DFT results

| compound | symmetry | case | functional | remark | result | observed |
|---|---|---|---|---|---|---|
| SrCuScTe2Se | Cmcm | - | r²SCAN+rVV10 | - | m_e* along a 0.34 m_e; electron effective mass along b 0.73 m_e; effective electron mass in the c direction 1.0 m_e | - |
| F₆MgPu | C2/m | - | r²SCAN+U | - | abs(m_spin) on Pu (SOC) 3.35 μ_B; total spin magnetic moment with spin-orbit coupling 3.84 μB per formula unit | - |
| niobium | Fd3̄m | (111) facet, 6.6 Å film | HSEsol | - | calculated VBM–CBM gap 0.0 eV | bulk Nb (phase not stated): band gap 0 eV (a metal, no gap) |
| BaCu₂Ge₂ | P4/nmm | - | r2SCAN meta-GGA | - | V_zz at the Ba nucleus 2.06 ×10²¹ V/m²; η_Q(Ba) 0.00; Ba quadrupolar coupling constant C_Q (absolute value) 11.7 MHz; highest nuclear quadrupole resonance frequency of barium 5.86 MHz | - |
| Mn2P2S7 | C2 | - | r2SCAN meta-GGA | without LO-TO splitting | highest optical phonon frequency at Γ 601 cm-1 | - |
| LaIrPH | P4/nmm | - | r2SCAN meta-GGA | - | intraband plasma frequency 1.96 eV; Fermi velocity v_F (rms) 3.45 ×10⁵ m/s; λ × ρ_0 47.4 ×10⁻¹⁶ Ω m²; minimum plasma frequency 1.67 eV; plasma frequency along the direction where it is highest 2.09 eV; ρ × λ (best axis) 40.4 ×10⁻¹⁶ Ω m² | - |
| shirokshinite (K₀.₅Na₀.₅MgSi₂O₅F) | - | - | r²SCAN+U, scaled to measurement | - | Mn²⁺ emission energy (r2SCAN+U) 1.79 eV | - |
| BiCuS₃Sr | Cmcm | - | MACE-MPA-0 (machine-learned potential) | without LO-TO splitting | highest optical phonon frequency at Γ 280 cm-1 | - |
| scheelite-type yttrium orthovanadate | - | conduction-band electrons | r²SCAN + spin-orbit coupling | - | max. power factor/τ (T = 300 K) 17 ×10¹⁰ W/(m K² s); max. power factor/τ (T = 600 K) 28 ×10¹⁰ W/(m K² s); max. power factor/τ (T = 900 K) 29 ×10¹⁰ W/(m K² s) | - |
| AgAlMo₈Nb₄Ti₂ | C2/m | - | HSE06 hybrid DFT | - | mean atomic volume 16 A^3/atom | - |
| a-C₁₁H₂₂Si₆₇ (density 1.996 g/cm³) | - | - | r²SCAN with HSE06's shift | a learned potential made the glass; this method failed a lab check: refractive index | n (λ = 633 nm) 3.577 | - |
| Fm-3m Cu(100) on P-42m AgIn5Se8(001) | - | - | r²SCAN+rVV10 with HSE06 band edges | this method failed a lab check: a barrier's change between two metals on one substrate | E_c − E_F at the interface 0.24 eV; E_F − E_v at the interface 0.94 eV | - |